DFT results

With PET-OMat-S (machine-learned potential), we obtain for ordered ScTe0.5S0.5 (R3m) a bulk modulus B0 of 80 GPa.
Calculations on Rh6Li3Si2Ge (Immm) with HSE06 hybrid DFT yield a bulk modulus B0 of 208 GPa.